First-principles data

Q: What does strained cells' stresses (r²SCAN) give for Cu2CdSiS4 [Pmn2_1]?
A: The longitudinal elastic modulus (AMSET input) is 121 GPa.

Task: estimate the r2SCAN result for MgGe2O5 [Cmcm].
Answer: lowest optical phonon frequency at Γ (imaginary shown as negative) 119.7 cm-1, average lattice thermal conductivity at room temperature 6.819 W/m-K and directionally averaged lattice thermal conductivity at room temperature without isotope scattering 6.875 W/m-K

Task: estimate the r²SCAN+rVV10 result for Cs2NaSbBr6 [Fm-3m].
Answer: E_f -1.5 eV/atom

Q: What does r2SCAN give for La2Ir2Pt2P3 [I-4m2]?
A: The a-axis length is 4.109 Å, the c-axis lattice parameter is 19.52 Å, the crystallographic density D_x is 11.54 g/cm3, the nearest-neighbor distance averaged over all atoms is 2.547 Å and the min. internuclear distance is 2.342 Å.

Q: What does r2SCAN give for Sc3FeAl3Ge2 [P-62m]?
A: The orbital-resolved DOS at E_F for Sc 3d (eV⁻¹ per Sc atom) is 0.24, the orbital-resolved DOS at E_F for Fe 3d (eV⁻¹ per Fe atom) is 0.40, the orbital-resolved DOS at E_F for Al 3p (eV⁻¹ per Al atom) is 0.044, the orbital-resolved DOS at E_F for Ge 4s (eV⁻¹ per Ge atom) is 0.002 and the orbital-resolved DOS at E_F for Ge 4p (eV⁻¹ per Ge atom) is 0.029.

Q: What does PBEsol give for TiAl3Ir4Co16 [P-43m]?
A: The electronic DOS in a window of about ±0.4 eV centered on the Fermi energy is 1.235 states/eV per atom, the spin polarization around the Fermi energy is -56.94 %, the highest spin moment of any atom is 1.531 μB and the energy of mixing ΔE_mix (reference states: TiIrCo4 and AlIrCo4, both in space group F-43m) is 0.576 meV/atom.

Task: estimate the r²SCAN+U+rVV10 shifted to the HSE06 gap result for molybdenum pentafluoride [Pbcm].
Answer: refractive index along the a axis at 589 nm 1.72, refractive index at 589 nm for light polarized along b 1.68 and refractive index n in the crystallographic c direction at λ = 589 nm 1.67

Task: estimate the r²SCAN+U shifted to the HSE06 gap result for BiFeO4 [I4_1md].
Answer: ordinary-ray index of refraction at a wavelength of 589 nm 2.61 and refractive index n in the crystallographic c direction at λ = 589 nm 2.75